DFT results

At the r²SCAN+rVV10 with HSE06 band edges level, Fe on Li's site in LiBaAs (P-6m2) shows a number of unpaired electrons per defect of charge +1 of 4 and a number of unpaired electrons per defect of charge 0 of 3. At the r²SCAN with HSE06 band edges level, a vacancy on the Ti sublattice (V_Ti) in MgAl2TiO6 (R3, No. 146) shows a number of unpaired electrons per defect of charge -3 of 1 and a number of unpaired electrons per defect of charge -4 of 0.00. At the r²SCAN with HSE06 band edges level, a vacancy on the Zn sublattice (V_Zn) in ZnBe2Se3 (Cc, No. 9) shows a number of unpaired electrons per defect of charge -1 of 1 and a number of unpaired electrons per defect of charge -2 of 0.00. According to r²SCAN+rVV10 with HSE06 band edges, N on the S site (N_S) in BiInTeS2 (P2_1/m, No. 11) (Wyck. 2e, frac. coords [0.95, 0.25, 0.12]) has a number of unpaired electrons per defect of charge +1 of 0.00, a number of unpaired electrons per defect of charge 0 of 1 and a number of unpaired electrons per defect of charge -1 of 0.00. According to r²SCAN with HSE06 band edges, N on O's site in Zn2GaO2N (Cmc21) has a number of unpaired electrons per defect of charge 0 of 1 and a number of unpaired electrons per defect of charge -1 of 0.00. According to r²SCAN with HSE06 band edges, N on the O site (N_O) in ordered Mg0.75Hg0.25O (Cmmm, No. 65) (Wyckoff site 4h, x = 0.22, y = 0, z = 0.5) has a number of unpaired electrons per defect of charge +1 of 2, a number of unpaired electrons per defect of charge 0 of 1 and a number of unpaired electrons per defect of charge -1 of 0.00. According to r²SCAN with HSE06 band edges, Nb on the U site (Nb_U) in Li4UO5 (I4/m, No. 87) has a number of unpaired electrons per defect of charge +1 of 0.00, a number of unpaired electrons per defect of charge 0 of 1 and a number of unpaired electrons per defect of charge -1 of 0.00. According to r²SCAN with HSE06 band edges, Na vacancy in Na2PtH6 (Fm-3m) (remark: further charges may be stable) has a number of unpaired electrons per defect of charge +1 of 0.00, a number of unpaired electrons per defect of charge 0 of 1 and a number of unpaired electrons per defect of charge -1 of 0.00. According to r²SCAN+rVV10 with HSE06 band edges, interstitial Al (Al_i) in AuAlSe2 (Ibam, No. 72) has a number of unpaired electrons per defect of charge +2 of 1, a number of unpaired electrons per defect of charge +1 of 0.00, a number of unpaired electrons per defect of charge 0 of 1, a number of unpaired electrons per defect of charge -1 of 0.00 and a number of unpaired electrons per defect of charge -2 of 1. According to r²SCAN with HSE06 band edges, a vacancy on the Mg sublattice (V_Mg) in kotoite-type trimagnesium diborate (Wyck. 2a, frac. coords. 0 0 0) has a number of unpaired electrons per defect of charge -1 of 1 and a number of unpaired electrons per defect of charge -2 of 0.00. According to r²SCAN+rVV10 with HSE06 band edges, N on the Se site (N_Se) in WMoSe2S2 (P-6m2, No. 187) has a number of unpaired electrons per defect of charge 0 of 1 and a number of unpaired electrons per defect of charge -1 of 0.00. According to r²SCAN with HSE06 band edges, interstitial P (P_i) in ordered Ga0.875Al0.125P (F-43m, No. 216) has a number of unpaired electrons per defect of charge +1 of 0.00, a number of unpaired electrons per defect of charge 0 of 1 and a number of unpaired electrons per defect of charge -1 of 0.00.